Simulation summary

* In2CoY (Cmcm): r²SCAN E_f -0.32 eV atom⁻¹
* RhAgCuAl5 (P3m1): r²SCAN E_f -0.33 eV atom⁻¹
* AlGa4P3NSb (Cm): DFT-LDA (remark: doubtful: it includes the strain energy of another functional's geometry) E_f -0.35 eV atom⁻¹
* titanium monoboride (TiB) (Pnma): DFT-LDA (remark: doubtful: it includes the strain energy of another functional's geometry) E_f -0.87 eV atom⁻¹ [measured: formation enthalpy = -160.2 kJ/mol (orthorhombic, 298 K)]
* Pt2LaSr3 (C2/m): r²SCAN E_f -0.78 eV atom⁻¹
* Zr2Hf3Sc (P-62m): r²SCAN E_f 0.00 eV atom⁻¹
* Li3ZnF6 (R3): vdW-DF-cx E_f -2.50 eV atom⁻¹
* Zn16NiZr2 (R3m): r²SCAN E_f -0.20 eV atom⁻¹
* C6H3I2NSe3 (P-1): r²SCAN (remark: doubtful: it includes the strain energy of another functional's geometry) E_f 0.22 eV atom⁻¹
* V2CAs MAX phase: optB88-vdW E_f -0.57 eV atom⁻¹
* BaMgBiH (P4/nmm): vdW-DF3-opt1 E_f -0.72 eV atom⁻¹
* In4YLa3S12 (Pm): optB88-vdW (remark: doubtful: it includes the strain energy of another functional's geometry) E_f -1.55 eV atom⁻¹